Compound; Symmetry; Method; Remark; Result; observed
cubic Lu₂MgSe₄; Fd-3m, no. 227; r2SCAN+rVV10; without LO-TO splitting; ω_max(Γ) 269 cm⁻¹; -
rock-salt LaSe; Fm-3m, no. 225; rVV10; -; a-axis lattice constant 6.159 Å; a = 6.066 Å (NaCl type)